Simulation summary

formula & space group & case & method & remark & result \\
\hline
cubic Mg3CdTe4 & P-43m & cadmium on the tellurium site, under the most favorable growth conditions for the defect & r2SCAN+rVV10 with HSE06 band edges & - & defect formation energy of the +4 charge state for E_F at the valence band edge 0.32 eV; defect formation energy of the +3 charge state for E_F at the valence band edge 0.21 eV; defect formation energy of the +2 charge state for E_F at the valence band edge 0.13 eV; defect formation energy of the +1 charge state for E_F at the valence band edge 1.57 eV; defect formation energy of the 0 charge state for E_F at the valence band edge 3.06 eV; defect formation energy of the -1 charge state for E_F at the valence band edge 5.39 eV \\
tetragonal Zn2GeSiN4 & I-4 & substitutional nickel on the zinc site, 2c position, (x, y, z) = (0, 0.5, 0.25), μ_i fixed by equilibrium with the crystal's decomposition products & r2SCAN with HSE06 band edges & - & defect formation energy of the +2 charge state for E_F at the valence band edge 2.07 eV; defect formation energy of the +1 charge state for E_F at the valence band edge 1.42 eV; defect formation energy of the 0 charge state for E_F at the valence band edge 2.56 eV; defect formation energy of the -1 charge state for E_F at the valence band edge 5.87 eV; defect formation energy of the -2 charge state for E_F at the valence band edge 10.65 eV \\
orthorhombic Ag2GeS3 & Cmc21 & substitutional aluminum on the germanium site, under the most favorable growth conditions for the defect & r2SCAN with HSE06 band edges & - & defect formation energy of the +1 charge state for E_F at the valence band edge 1.00 eV; defect formation energy of the 0 charge state for E_F at the valence band edge 1.05 eV; defect formation energy of the -1 charge state for E_F at the valence band edge 1.17 eV \\
monoclinic RhAs2 & P21/c & substitutional tin on the arsenic site, 4e site at (0.34, 0.63, 0.13), most favorable growth conditions for the defect & r2SCAN with HSE06 band edges & - & defect formation energy of the 0 charge state for E_F at the valence band edge 0.82 eV; defect formation energy of the -1 charge state for E_F at the valence band edge 0.83 eV \\
monoclinic SrGa2O4 & P21/c & gallium on the strontium site, 4e site at (0.46, 0.74, 0.15), most favorable growth conditions for the defect & r2SCAN with HSE06 band edges & - & defect formation energy of the +1 charge state for E_F at the valence band edge -1.26 eV; defect formation energy of the 0 charge state for E_F at the valence band edge 2.29 eV; defect formation energy of the -1 charge state for E_F at the valence band edge 5.99 eV \\
rhombohedral Li4TaNb3O12 & R3 & substitutional magnesium on the lithium site, Wyckoff 3a (0, 0, 0.5), at the chemical potential limit that most favors the defect & r2SCAN with HSE06 band edges & further charges may be stable & defect formation energy of the +1 charge state for E_F at the valence band edge -3.91 eV \\
tetragonal Y2O2Te & I4/mmm & substitutional zirconium on the yttrium site, under the most favorable growth conditions for the defect & r2SCAN with HSE06 band edges & further charges may be stable & defect formation energy of the +1 charge state for E_F at the valence band edge -1.11 eV; defect formation energy of the 0 charge state for E_F at the valence band edge 0.26 eV; defect formation energy of the -1 charge state for E_F at the valence band edge 2.32 eV \\
diamond cubic Si & Fd-3m & interstitial Al, in the growth that favours it most & r2SCAN with HSE06 band edges & further charges may be stable & defect formation energy of the +3 charge state for E_F at the valence band edge 2.87 eV; defect formation energy of the +2 charge state for E_F at the valence band edge 2.24 eV; defect formation energy of the +1 charge state for E_F at the valence band edge 2.22 eV; defect formation energy of the 0 charge state for E_F at the valence band edge 3.34 eV \\
CaAlSiO4F & C2/c & Si vacancy, in the growth that favours it most & r2SCAN with HSE06 band edges & - & defect formation energy of the -2 charge state for E_F at the valence band edge 12.96 eV; defect formation energy of the -3 charge state for E_F at the valence band edge 16.54 eV; defect formation energy of the -4 charge state for E_F at the valence band edge 20.82 eV \\
rhombohedral Zn3GaAlSe6 & R3 & substitutional silicon on the aluminum site, under the most favorable growth conditions for the defect & r2SCAN with HSE06 band edges & - & defect formation energy of the +1 charge state for E_F at the valence band edge -0.63 eV; defect formation energy of the -1 charge state for E_F at the valence band edge 3.77 eV \\
triclinic Rb2Li2SiO4 & P-1 & substitutional phosphorus on the silicon site, under the most favorable growth conditions for the defect & r2SCAN with HSE06 band edges & further charges may be stable & defect formation energy of the +1 charge state for E_F at the valence band edge -3.08 eV; defect formation energy of the -1 charge state for E_F at the valence band edge 7.28 eV \\
β-Li3PO4 & - & substitutional sodium on the lithium site, Wyckoff 2a (0, 0.16, 0), at the chemical potential limit that most favors the defect & r2SCAN with HSE06 band edges & - & defect formation energy of the 0 charge state for E_F at the valence band edge 0.27 eV \\
NaPO3NH3 & P63 & interstitial N, in equilibrium with the phases into which the crystal would decompose & r2SCAN with HSE06 band edges & - & defect formation energy of the +1 charge state for E_F at the valence band edge 1.64 eV; defect formation energy of the 0 charge state for E_F at the valence band edge 3.86 eV; defect formation energy of the -1 charge state for E_F at the valence band edge 7.53 eV; defect formation energy of the -2 charge state for E_F at the valence band edge 13.12 eV; defect formation energy of the -3 charge state for E_F at the valence band edge 17.78 eV \\
triclinic Cu2ZnSnSe3S & P1 & hydrogen in an interstitial position, under the most favorable growth conditions for the defect & r2SCAN with HSE06 band edges & - & defect formation energy of the +1 charge state for E_F at the valence band edge 1.01 eV; defect formation energy of the 0 charge state for E_F at the valence band edge 1.91 eV; defect formation energy of the -1 charge state for E_F at the valence band edge 2.82 eV \\
hexagonal La3CuGeS7 & P63 & substitutional fluorine on the sulfur site, Wyckoff 6c, x = 0.11, y = 0.59, z = 0.73, in the chemical potential limit that most favors the defect & r2SCAN with HSE06 band edges & - & defect formation energy of the +1 charge state for E_F at the valence band edge 0.04 eV; defect formation energy of the -1 charge state for E_F at the valence band edge 3.19 eV \\
hexagonal La3CuSiSe7 & P63 & lanthanum on the copper site, under the most favorable growth conditions for the defect & r2SCAN+rVV10 with HSE06 band edges & further charges may be stable & defect formation energy of the +2 charge state for E_F at the valence band edge -0.05 eV \\
orthorhombic Pb5ZrTi4O15 & Cmm2 & zirconium on the titanium site, 4e site at (0, 0.3, 0.45), most favorable growth conditions for the defect & r2SCAN with HSE06 band edges & further charges may be stable & defect formation energy of the +2 charge state for E_F at the valence band edge 0.14 eV; defect formation energy of the 0 charge state for E_F at the valence band edge 0.16 eV \\
B-Nb2O5 & C2/c & oxygen interstitial, under the most favorable growth conditions for the defect & r2SCAN with HSE06 band edges & - & defect formation energy of the 0 charge state for E_F at the valence band edge 2.85 eV; defect formation energy of the -1 charge state for E_F at the valence band edge 5.37 eV; defect formation energy of the -2 charge state for E_F at the valence band edge 7.68 eV \\
monoclinic Sr2Hf3O8 & C2/m & vacant strontium site, under the most favorable growth conditions for the defect & r2SCAN with HSE06 band edges & - & defect formation energy of the +3 charge state for E_F at the valence band edge 1.64 eV; defect formation energy of the +1 charge state for E_F at the valence band edge 4.27 eV; defect formation energy of the 0 charge state for E_F at the valence band edge 5.21 eV; defect formation energy of the -1 charge state for E_F at the valence band edge 5.80 eV; defect formation energy of the -2 charge state for E_F at the valence band edge 7.47 eV \\
tetragonal MgCd3Te4 & I-42m & substitutional fluorine on the tellurium site, under the most favorable growth conditions for the defect & r2SCAN+rVV10 with HSE06 band edges & - & defect formation energy of the +1 charge state for E_F at the valence band edge 1.15 eV; defect formation energy of the 0 charge state for E_F at the valence band edge 2.95 eV; defect formation energy of the -1 charge state for E_F at the valence band edge 3.86 eV; defect formation energy of the -2 charge state for E_F at the valence band edge 6.47 eV \\
rhombohedral Mg3TeO6 & R3 & oxygen interstitial, under the most favorable growth conditions for the defect & r2SCAN with HSE06 band edges & - & defect formation energy of the +1 charge state for E_F at the valence band edge 2.12 eV; defect formation energy of the 0 charge state for E_F at the valence band edge 3.48 eV; defect formation energy of the -1 charge state for E_F at the valence band edge 7.68 eV; defect formation energy of the -2 charge state for E_F at the valence band edge 12.14 eV \\
MgSiAsP & Cc & As on P's site, in the growth that favours it most & r2SCAN with HSE06 band edges & - & defect formation energy of the 0 charge state for E_F at the valence band edge 0.02 eV \\
monoclinic C6H3Cl2OTl & P21/c & vacant oxygen site, in equilibrium with the host's decomposition products & r2SCAN+rVV10 with HSE06 band edges & - & defect formation energy of the +2 charge state for E_F at the valence band edge 1.92 eV; defect formation energy of the +1 charge state for E_F at the valence band edge 1.07 eV; defect formation energy of the 0 charge state for E_F at the valence band edge 1.24 eV; defect formation energy of the -1 charge state for E_F at the valence band edge 4.55 eV; defect formation energy of the -2 charge state for E_F at the valence band edge 8.56 eV \\
HfTiO4 & P2/c & Ti vacancy, in the growth that favours it most & r2SCAN with HSE06 band edges & - & defect formation energy of the +4 charge state for E_F at the valence band edge 1.65 eV; defect formation energy of the +3 charge state for E_F at the valence band edge 2.64 eV; defect formation energy of the +1 charge state for E_F at the valence band edge 4.37 eV; defect formation energy of the 0 charge state for E_F at the valence band edge 5.66 eV; defect formation energy of the -1 charge state for E_F at the valence band edge 8.02 eV; defect formation energy of the -2 charge state for E_F at the valence band edge 10.10 eV \\